Calculated properties

formula, symmetry, method, result
Ag2HfTi, "P4mm, No. 99", mTASK, average DOS within approximately ±0.2 eV of the Fermi level 0.490 states/eV per atom; average Fermi velocity 4.489 10⁵ m/s
MoS4Ta, "P-6m2, No. 187", GW (G₀W₀@PBEsol), average DOS within approximately ±0.2 eV of the Fermi level 0.355 states/eV per atom
Ca2PSiSn2, "P4mm, No. 99", DFT-LDA, average DOS within approximately ±0.2 eV of the Fermi level 0.411 states/eV per atom
Hf2AlN MAX phase, P63/mmc, r2SCAN meta-GGA, average DOS within approximately ±0.2 eV of the Fermi level 0.332 states/eV per atom